We ran r2SCAN+rVV10 with HSE06 band edges on cubic CaS(100) contacted by cubic HfIr3(100) (remark: this method failed a lab check: a barrier's change between two metals on one substrate) and found that its electron barrier is 0.178 eV and its hole barrier is 3.22 eV.

When cubic AlSb(110) contacted by cubic Cu(110) is calculated with r2SCAN+rVV10 with HSE06 band edges (remark: this method failed a lab check: a barrier's change between two metals on one substrate), the electron barrier is 0.88 eV and the hole barrier is 0.67 eV. As measured, Cu on AlSb has a Schottky barrier for holes of 0.44 eV (p-type).

We ran r2SCAN+rVV10 with HSE06 band edges on P63/mmc Lu(0001) on R-3c Al2O3(01-12), fit 2 (remark: this method failed a lab check: a barrier's change between two metals on one substrate) and found that its electron barrier is 2.91 eV and its hole barrier is 5.28 eV.

When Pm-3m MgAg(111) on C2/c Y2SiO5(11-1), fit 2 is calculated with r2SCAN+rVV10 with HSE06 band edges (remark: this method failed a lab check: a barrier's change between two metals on one substrate), the electron barrier is 1.59 eV and the hole barrier is 4.97 eV.

When Ti3SiC2 in contact with AlGaN2(0001) is calculated with r2SCAN with HSE06 band edges (remark: this method failed its lab check), the electron barrier is 2.07 eV and the hole barrier is 2.11 eV.

When hexagonal NaO(10-10) contacted by cubic Mo(110) is calculated with r2SCAN+rVV10 with HSE06 band edges (remark: this method failed a lab check: a barrier's change between two metals on one substrate), the electron barrier is 2.09 eV and the hole barrier is 1.89 eV.

When cubic Mg2Ge(111) contacted by cubic ThRh3(111) is calculated with r2SCAN+rVV10 with HSE06 band edges (remark: this method failed a lab check: a barrier's change between two metals on one substrate), the electron barrier is -0.01 eV and the hole barrier is 0.43 eV.

We ran r2SCAN+rVV10 with HSE06 band edges on monoclinic ZrS3(001) contacted by tetragonal MnPd(110) (remark: this method failed a lab check: a barrier's change between two metals on one substrate) and found that its electron barrier is 0.19 eV and its hole barrier is 1.78 eV.

We ran r2SCAN+rVV10 with HSE06 band edges on monoclinic BaBiO3(111) contacted by trigonal TiSe2(0001), fit 3 (remark: this method failed a lab check: a barrier's change between two metals on one substrate) and found that its electron barrier is 0.373 eV and its hole barrier is 0.215 eV.

When Al substituting for Si at the ZrSi2(010)/Si(001) interface (incorporated dose: 1.69x10^14 at/cm2) is calculated with HSE06 (remark: an idealized interface; the same calculation in r2SCAN failed its lab check), the electron barrier is 0.42 eV and the hole barrier is 0.73 eV.

We ran r2SCAN+rVV10 with HSE06 band edges on W(110) on In2O3(0001) (corundum structure) and found that its electron barrier is -1.15 eV.

We ran r2SCAN+rVV10 with HSE06 band edges on Pt3Sn(111) in contact with fluorite-structured ThO2(110) and found that its electron barrier is 3.92 eV.